Calculated properties

| Compound | Symmetry | Theory | Entropy S at T = 298.15 K [J/(mol K)] | observed |
|---|---|---|---|---|
| hcp Ru | P63/mmc | LDA | 27.21 | standard entropy 6.82 cal/(mol K) (298 K, low-temperature calorimetry) |
| tetragonal AlAs<sub>3</sub>B<sub>2</sub> | #119 | PET-OMAD-S (machine-learned potential) | 125.94 | - |